We ran HSE06 on Sn6SiGe7 in R3m and found that its formation energy from the elements is 0.09 eV atom⁻¹.
When the LiUN2 (103) surface in I4_1/amd (top layer U, then N) is calculated with r²SCAN, the U magnetic moment (topmost sites, within atomic spheres) is 1.43 μ_B.
When ordered Ba0.5Sr0.5F in R-3m is calculated with r²SCAN, the N_5d(EF) of Ba in states/(eV·Ba atom) is 0.30, the N_4d(EF) of Sr in states/(eV·Sr atom) is 0.38 and the N_2p(EF) of F in states/(eV·F atom) is 0.007.
When AcNpTiO6 in P312 is calculated with r2SCAN+U, the avg. Bader vol. (Ac) is 23.0 Å³, the avg. Bader vol. (Np) is 15.2 Å³, the avg. Bader vol. (Ti) is 6.9 Å³ and the avg. Bader vol. (O) is 15.4 Å³.
We ran HSE06 on the Na4Ga3Ge3O12Br sodalite (211) surface (top layer a half layer of O, then O, a half layer of Na, NaGaGeO (out of NaGaGeO2) and 2 O, from the bulk band edges) and found that its surface electron affinity is 3.38 eV.
We ran HSE06 on Sr2CuFeO3S in P4/nmm and found that its calculated direct band gap is 2.45 eV.
When GeAs4Se8 in F-43m is calculated with r2SCAN+rVV10, the mean on-site interatomic force constant (IFC) for Ge is 181 N/m, the mean on-site interatomic force constant (IFC) for As is 96 N/m and the mean on-site interatomic force constant (IFC) for Se is 94 N/m.
We ran r2SCAN+U on Mg2FeTaO6 in P2_1/m and found that its elastic constant C46 is 5.2 GPa.
We ran r2SCAN+rVV10 on the PbYb2S4 (001) surface in Pnma (top layer Pb, then S, S and 2 Yb) and found that its Yb magnetic moment (topmost sites, within atomic spheres) is 0.33 μ_B.
When VCd3 in Pm-3m is calculated with r²SCAN, the mass per unit volume is 8.161 g/cc, the mean nearest-neighbor separation is 3.034 Å, the lattice parameter a is 4.291 Å and the average distance from the V site to its 12 nearest neighbors is 3.034 Å.
We ran r²SCAN on double perovskite La2FeCoO6 in R-3 and found that its magnetization M is 0.50 μ_B/atom.
We ran GGA-PBEsol on Mg12Zn2In3Ga in P-6 and found that its D(E) averaged from about 0.4 eV below to about 0.4 eV above EF is 0.391 states/eV per atom.
We ran r2SCAN+rVV10 on LaIrIn2Bi in P4/mmm and found that its interband ε2 at 3 eV is 13 and its interband ε2 at 5 eV is 7.5.
We ran r²SCAN on NiAs-type IrSn in P63/mmc (elements: metals) and found that its lowest antisite pair formation energy is 3.07 eV.
When YAgOTe in P4/nmm is calculated with r²SCAN, the B/G ratio is 2.06, the longitudinal acoustic velocity is 4.29 km s⁻¹, the transverse elastic wave velocity vt is 2.33 km s⁻¹, the average sound velocity is 2.60 km s⁻¹, the Debye temperature (ΘD) is 283 K and the minimum phonon thermal conductivity is 0.67 W/m-K.
When Fe2Co in Cmmm is calculated with GGA-PBEsol, the ωp for majority-spin electrons is 4.8 eV, the N(EF) for majority spin is 0.18 per eV per atom, the electron-phonon coupling strength in the majority-spin channel is 0.086, the spin-resolved λtr for the majority channel is 0.078, the Drude plasma energy ħω_p in the minority-spin channel is 1.9 eV and the minority-spin density of states at the Fermi level is 0.21 per eV per atom.
We ran r2SCAN+rVV10 on Na2NpSbTe4 in P2/m and found that its me* is 0.26 m_0.
We ran r²SCAN on LaBS3 in C2/m and found that its main component Vzz of the EFG tensor at La is 10.4 ×10²¹ V/m², its lanthanum electric field gradient (EFG) asymmetry parameter is 0.36, its La quadrupolar coupling constant CQ (absolute value) is 51.8 MHz, its highest pure quadrupole resonance frequency of lanthanum is 11.0 MHz, its main component Vzz of the EFG tensor at B is 0.25 ×10²¹ V/m² and its boron electric field gradient (EFG) asymmetry parameter is 0.32.
When DyCu2Ge2 in I4/mmm is calculated with r²SCAN, the main component Vzz of the EFG tensor at Cu is -0.89 ×10²¹ V/m², the copper electric field gradient (EFG) asymmetry parameter is 0.00, the Cu quadrupolar coupling constant CQ (absolute value) is 4.73 MHz, the highest pure quadrupole resonance frequency of copper is 2.36 MHz, the main component Vzz of the EFG tensor at Ge is 5.61 ×10²¹ V/m² and the germanium electric field gradient (EFG) asymmetry parameter is 0.00.
We ran r2SCAN+D3(BJ) on a sheet of Hf2TaSn2Se10 in C2/m (1 layer) and found that its D(E) averaged from about 0.2 eV below to about 0.2 eV above EF is 0.128 states/eV per atom.
We ran r2SCAN+rVV10 on Ga(SO4)F in C2/c and found that its me* is 0.61 m_0.
We ran r²SCAN on La4Zr3O12 in P-1 and found that its ωLO,max is 678 1/cm.
We ran r²SCAN on ThIrGa in P-62m and found that its density of states at the Fermi level is 0.57 per eV per atom.
When CaSn5Se6 in C2/m is calculated with r2SCAN with spin–orbit coupling (remark: The undoped crystal's own electrons and holes change the coefficient by 10 μV/K or more up to 10¹⁹ per cm³ at 600 K and up to 10¹⁹ at 900 K, and the second set's often at heavier doping and lower temperature too. Those values hang on the gap, and on giving electrons and holes the same relaxation time. r2SCAN usually makes a gap too narrow. HSE06 gives these bands a gap of 0.35 eV), the relaxation-time-normalized electrical conductivity of the undoped crystal along its most conductive axis at room temperature is 0.012 ×10¹⁸ per Ω m s, the relaxation-time-normalized electrical conductivity of the undoped crystal along its most conductive axis at 600 K is 0.39 ×10¹⁸ per Ω m s, the relaxation-time-normalized electrical conductivity of the undoped crystal along its most conductive axis at 900 K is 1.9 ×10¹⁸ per Ω m s, the second-highest principal conductivity over scattering time at room temperature without doping is 0.0096 ×10¹⁸ per Ω m s, the second-highest principal conductivity over scattering time at 600 K without doping is 0.32 ×10¹⁸ per Ω m s and the second-highest principal conductivity over scattering time at 900 K without doping is 1.6 ×10¹⁸ per Ω m s.